Computed values

Calculations on C9H13NO3S2 (Pmn21) with r²SCAN+rVV10 yield an electron effective mass m* of 2.60 m₀.

Calculations on FrLa2CuS4 (Cmcm) with r²SCAN+rVV10 yield an electron effective mass m* of 0.76 m₀.